Computed values

Task: estimate the r2SCAN result for C1 Eu1 Rh3 (space group Pm-3m).
Answer: elastic constant (C11) 296 GPa, elastic constant (C12) 141 GPa and elastic constant (C44) 61.1 GPa

Q: What does r²SCAN+rVV10 give for Y2SnSe4 (space group C2/m)?
A: The elastic constant (C44) is 23.3 GPa, the elastic constant (C55) is 23.2 GPa, the elastic constant (C66) is 21.8 GPa, the elastic constant (C15) is -0.6 GPa, the elastic constant (C25) is -1.6 GPa and the elastic constant (C35) is 1.1 GPa.

Task: estimate the r2SCAN result for Co1 Ge3 Sr1 (space group I4mm).
Answer: elastic constant (C11) 144 GPa, elastic constant (C12) 54.9 GPa, elastic constant (C13) 57.4 GPa, elastic constant (C33) 160 GPa, elastic constant (C44) 40.4 GPa and elastic constant (C66) 52.9 GPa

Q: What does r²SCAN+rVV10 give for C18H26K2N2O4S4 (space group P-1)?
A: The elastic constant (C24) is -2.5 GPa, the elastic constant (C25) is 1.9 GPa, the elastic constant (C26) is -2.4 GPa, the elastic constant (C34) is 0.3 GPa, the elastic constant (C35) is 0.9 GPa and the elastic constant (C36) is 0.7 GPa.

Task: estimate the r2SCAN result for Bi1 Pd6 Sb2 (space group P-62m).
Answer: elastic constant (C11) 184 GPa, elastic constant (C12) 145 GPa, elastic constant (C13) 103 GPa, elastic constant (C33) 131 GPa and elastic constant (C44) 18.0 GPa

Task: estimate the r²SCAN+rVV10 and r²SCAN result for C4H7KO6 (space group Cc).
Answer: elastic constant (C44) 9.5 GPa, elastic constant (C55) 16.2 GPa, elastic constant (C66) 8.5 GPa, elastic constant (C15) -1.7 GPa, elastic constant (C25) -0.2 GPa and elastic constant (C35) -21.3 GPa

Q: What does r²SCAN+rVV10 give for C20H22F4O6S2 (space group C2)?
A: The elastic constant (C11) is 28.3 GPa, the elastic constant (C12) is 10.1 GPa, the elastic constant (C13) is 10.8 GPa, the elastic constant (C22) is 18.2 GPa, the elastic constant (C23) is 10.8 GPa and the elastic constant (C33) is 21.2 GPa.

Q: What does r²SCAN+rVV10 give for C22H17N (space group C2)?
A: The elastic constant (C11) is 16.4 GPa, the elastic constant (C12) is 8.6 GPa, the elastic constant (C13) is 11.2 GPa, the elastic constant (C22) is 17.8 GPa, the elastic constant (C23) is 9.8 GPa and the elastic constant (C33) is 15.9 GPa.

Q: What does r2SCAN give for Bi4 Fe1 S7 (space group C2/m)?
A: The elastic constant (C11) is 66.2 GPa, the elastic constant (C12) is 28.1 GPa, the elastic constant (C13) is 21.4 GPa, the elastic constant (C22) is 97.4 GPa, the elastic constant (C23) is 15.7 GPa and the elastic constant (C33) is 58.3 GPa.

Task: estimate the r2SCAN result for Li2 O6 Te1 Zr1 (space group R3).
Answer: elastic constant (C15) 13.8 GPa

Q: What does r2SCAN give for Al4 Si1 (space group I4/m)?
A: The elastic constant (C11) is 124 GPa, the elastic constant (C12) is 61.5 GPa, the elastic constant (C13) is 85.7 GPa, the elastic constant (C33) is 110 GPa, the elastic constant (C44) is 37.2 GPa and the elastic constant (C66) is 35.2 GPa.

Task: estimate the r2SCAN result for Ba2 Cu3 F2 O4 (space group I4/mmm).
Answer: elastic constant (C11) 246 GPa, elastic constant (C12) 102 GPa, elastic constant (C13) 35.5 GPa, elastic constant (C33) 41.2 GPa, elastic constant (C44) 9.3 GPa and elastic constant (C66) 56.1 GPa